Q: What does DFT (r2SCAN) give for Pd2InBi2 (space group I4/mmm, no. 139)?
A: The density is 11.14 g/cm³, the energy above competing phases is 18 meV/atom, the cohesive energy is 3.37 eV/atom and the states at Fermi level is 0.27 per eV per atom.

Q: What does DFT (r2SCAN) give for SrNi3Pd2Sb3 (space group Cmcm, no. 63)?
A: The density is 8.10 g/cm³, the energy above competing phases is 54 meV/atom, the cohesive energy is 3.97 eV/atom and the states at Fermi level is 0.43 per eV per atom.

Q: What does r²SCAN+U give for Cd2VO3(PO4) (space group P2_1/m, no. 11)?
A: The bulk modulus is 105 GPa.

Task: estimate the PET-MAD-S 1.6+D3(BJ) (machine-learned potential) result for a sheet of PbZnSe2 (space group R3m) (1 layer).
Answer: cleavage energy 0.28 J/m2